Simulation summary

Within r2SCAN, C3In3Ta2Y4 (C2/c) is found to have a mean Bader charge on yttrium atoms of 1.65 e, a mean Bader charge on tantalum atoms of 1.30 e, a mean Bader charge on indium atoms of -0.96 e and a mean Bader charge on carbon atoms of -2.10 e.

Na4BaBr6 (Cmcm) was studied in r²SCAN+rVV10 shifted to the HSE06 gap, where its refractive index n along [100] at λ = 589 nm equals 1.78, its b-axis refractive index at 589 nm equals 1.77 and its c-axis refractive index at 589 nm equals 1.76.

The (100) surface of Sr2TaN3 (Cmc21) (slab: large) was studied in RPBE, where its H adsorption energy (RPBE) equals -0.33 eV.

Au2Mg4Pt (R-3m) was studied in r2SCAN, where its L* equals 85, its CIELAB red-green coordinate a* equals 0.00, its b* equals -1 and its chroma in the CIE L*a*b* colour space equals 1.

Br6SiYb (R-3) was studied in r²SCAN+rVV10, where its atomic volume equals 27.7 Å^3/atom.

Within r2SCAN, Au6Ba2CuSi (R-3m) is found to have an unscreened Drude ħω_p of 4.26 eV, a lowest unscreened intraband plasma energy over electric-field directions of 3.18 eV, an energy of the lowest plasmon mode of 9.42 eV, a Q_LSP (−ε′/ε″) at 633 nm of 0.34, a solar-weighted absorptance of an optically thick sample of 42 % and a luminous transmittance T_lum for a 10 nm thin film of 34 %.

C7H5BrO2 (C2/c) was studied in r²SCAN+rVV10, where its energy separation ΔE to the next valence band equals 0.00 eV.

Al7As5P2 (R3m) (on the lattice of Ga7P2As5) was studied in HISS, where its calculated band gap equals 2.31 eV.

Within r²SCAN+rVV10, 1L-phosphorene/1L-In2Se3-tet is found to have an interfacial binding energy (Eb) of 15.02 meV/Å², a van der Waals gap of 3.492 angstrom and an interfacial dipole shift of 0.054 eV.

Within r2SCAN, CdCl2FK (P2_1/m) is found to have a bandgap (r2SCAN, SOC not included) of 4.35 eV.

Within r2SCAN, a (10-11)-oriented surface of potassium hexanitroruthenate(II) (K4Ru(NO2)6) (R-3) (O termination above KO, from the bulk band edges) is found to have a surface electron affinity (EA) of 2.96 eV.

Within r2SCAN, Na4PdP2S8 (P-1) is found to have a density-of-states mass of conduction electrons of 5.2 m_e, an effective DOS Nc (T = 300 K) of 2.9e+20 cm⁻³, a splitting between the lowest and second-lowest conduction bands of 1.27 eV, a mh* of 2.1 m_e, a hole DOS effective mass of 4.0 m_e and a Nv at 300 K of 2e+20 cm⁻³.

Au (Pm-3n) was studied in r2SCAN, where its mass density equals 17.99 g/cc, its decomposition energy (negative if stable) equals 125 meV/atom, its atomization energy per atom equals 3.27 eV/atom and its total density of states (TDOS) at EF equals 0.26 per eV per atom. When Au (Fm-3m) is measured, the cohesive energy is 92 kcal/mol (at 0 K). When Au (fc cubic, Fm-3m) is measured, the density is 19.3 g/cm³ (293 K).

Within r²SCAN+rVV10, RbZnNpTe3 (Cmcm) is found to have an EFG Vzz (Rb) of 0.132 ×10²¹ V/m², an EFG asymmetry (Rb) of 0.22, a modulus of the rubidium nuclear quadrupole coupling e²Qq/h of 0.425 MHz, a max. NQR freq. (Rb) of 0.214 MHz, an EFG Vzz (Zn) of -3.18 ×10²¹ V/m² and an EFG asymmetry (Zn) of 0.48.

Conduction electrons in enargite-type copper selenophosphate was studied in HSE06 with spin–orbit coupling, where its thermoelectric power (TEP) at 900 K with doping of 1e+18 per cubic centimetre equals -626 uV/K, its thermoelectric power (TEP) at 900 K with doping of 1e+19 per cubic centimetre equals -451 uV/K, its thermoelectric power (TEP) at 900 K with doping of 1e+20 per cubic centimetre equals -265 uV/K and its thermoelectric power (TEP) at 900 K with doping of 1e+21 per cubic centimetre equals -115 uV/K.

Ba2FeO4 (I4/mmm) was studied in r²SCAN+U, where its volume scaling exponent of the magnetic moment equals 0.16 and its bulk modulus equals 102 GPa.

O18Pt7Sr2 (P-1) was studied in r2SCAN, where its volume magnetization μ0M equals 0.15 T and its P(EF) equals -87 %.

zirconium(II) iodide (ZrI2) (P6_3/mmc) (temperature: 300) was studied in derived from AMSET without the carriers' screening of phonons (r²SCAN's bands fitted to HSE06's, with spin-orbit coupling), and from the phonons' Boltzmann equation (r²SCAN+D4), where its n-type zT_max at 600 K with κ_lat extrapolated from 300 K equals 0.77.

La2NiRh (Amm2) was studied in r2SCAN, where its ε2^inter(0.5 eV) equals 30, its ε2^inter(0.75 eV) equals 26, its ε2^inter(1 eV) equals 30, its ε2^inter(1.25 eV) equals 26, its ε2^inter(1.5 eV) equals 28 and its ε2^inter(2 eV) equals 27.

CGa2Mn2Sc2(010) surface (C2/m) (8.2 Å film) was studied in HSE06, where its net spin moment equals 1.06 μB/atom.

Mn3O2Sb2Sr2 (I4/mmm) (at 300 K) was studied in r2SCAN, where its size of cubic forces relative to harmonic forces in per cent for classical thermal motion equals 20, its Γ_4ph as a percentage of Γ_total for heat-carrying phonons equals 10 and its percentage contribution of tunneling to thermal conductivity equals 5.

Within derived from AMSET without the carriers' screening of phonons (r²SCAN's bands fitted to HSE06's, with spin-orbit coupling), and from the phonons' Boltzmann equation (r²SCAN), Mg5ZnSb4 (Pm) is found to have a peak dimensionless figure of merit for electron carriers at 300 K with the calculated phonon thermal conductivity κph of 0.23.

Within r2SCAN, the (0001) surface of LaMg2Al9 (R-3m) (ending in half a plane of Mg over 3 Al) is found to have a work function of 3.71 eV.

Within r²SCAN+rVV10, hexagonal Pt2Si3 (0001)/cubic Lu2O3 (110) is found to have a smallest cross-interface atomic separation of 1.69 angstrom and an interface dipole (ID) of 2.48 eV.